First-principles data

Ag2GeHgSeTe3 (space group Ama2); PBEsol; unit cell volume: 956.5 Å³; number of atoms in the cell: 32; volume per atom: 29.89 Å³
Au3Co3InSn (space group Pmm2); MACE-MPA-0 (machine-learned potential); unit cell volume: 144.4 Å³; number of formula units Z: 1
Ca2FeO4 (space group Pbca); r2SCAN+U; unit cell volume: 335.2 Å³; number of formula units Z: 4
Ag2Pd2Zn (space group I4/mmm); HSE06; unit cell volume: 157.2 Å³; number of atoms in the cell: 10
Ag4Pr3Sn4 (space group Immm); r2SCAN; unit cell volume: 542.5 Å³; number of formula units Z: 2
BeCd2Hg2S5 (space group Imm2); r2SCAN-L; unit cell volume: 466.6 Å³; number of formula units Z: 2
CHfNTi (space group Pmma); PBEsol; unit cell volume (8 atoms): 86.92 Å³
Ag2AlInPt2Ti2 (space group P-4m2); r2SCAN; unit cell volume: 130.9 Å³; number of formula units Z: 1
Mg4Pt2SrY (space group Amm2); PBEsol; unit cell volume (Z = 2): 360.0 Å³; volume per atom: 22.50 Å³
Sr2TaSnO6 (space group P4/mmm); PBE; unit cell volume (Z = 1): 142.9 Å³
O5Sc2SeSr3 (space group P4/mmm); PBEsol; unit cell volume: 178.7 Å³; number of formula units Z: 1
AsBi2La (space group C2/m); SOGGA11; unit cell volume: 219.8 Å³; number of formula units Z: 2
AuK2P (space group Cmcm); r2SCAN; unit cell volume (16 atoms): 448.2 Å³
AlAuCe (space group Pnma); r2SCAN; unit cell volume (Z = 4): 269.0 Å³
Sr3NdGe4O12 (space group P4/mmm); r2SCAN+rVV10; unit cell volume: 226.2 Å³; number of atoms in the cell: 20; volume per atom: 11.31 Å³
simple cubic Sb; PBE; unit cell volume (1 atom): 29.99 Å³
4H-S2Sn (space group P63mc); HSE06+D3; unit cell volume (Z = 2): 130.9 Å³; volume per atom: 21.82 Å³
Cd6Se5Te (space group Cm); MACE-MPA-0 (machine-learned potential); unit cell volume: 751.5 Å³; number of formula units Z: 2
S5SeSn6 (space group P2/m); PBEsol; unit cell volume (Z = 1): 288.2 Å³
Se3SnTl2 (space group P-1); PBEsol; unit cell volume (Z = 2): 351.8 Å³
HLiSZn (space group R-3m); r2SCAN; unit cell volume (hexagonal axes): 349.4 Å³; number of atoms in the cell: 24
AlLaO6SrTi (space group F-43m); LDA; unit cell volume (40 atoms): 439.2 Å³; volume per atom: 10.98 Å³
BiSSbTe2 (space group Cm); rev-vdW-DF2; unit cell volume: 611.1 Å³; number of atoms in the cell: 20; volume per atom: 30.56 Å³
behierite (BO4Ta); PBEsol; unit cell volume (24 atoms): 212.7 Å³; volume per atom: 8.862 Å³
kesterite-type Ag2GeSe4Zn; r2SCAN+rVV10; unit cell volume: 390.6 Å³; number of formula units Z: 2
C2H4N2Te2 (space group P21/c); r2SCAN+D3(BJ); unit cell volume: 319.3 Å³; number of atoms in the cell: 20; volume per atom: 15.96 Å³
Pb2Ag2CTe (space group P-6m2); PET-OMat-S (machine-learned potential); unit cell volume (6 atoms): 149.1 Å³
AgAuIn4Yb2 (space group Amm2); rMS-RPBEl; unit cell volume: 375.3 Å³; number of atoms in the cell: 16
FMgNZn (space group P-6m2); r2SCAN; unit cell volume: 47.52 Å³; number of formula units Z: 1
Ag16Cd7MoSe24Si8Te8 (space group Cm); r2SCAN+rVV10; unit cell volume (128 atoms): 3370 Å³
Au (space group Im-3m); PBEsol; unit cell volume: 34.62 Å³; number of atoms in the cell: 2
BaO3Sn (space group R-3c); MS-B86bl; unit cell volume (hexagonal axes): 434.0 Å³; number of formula units Z: 6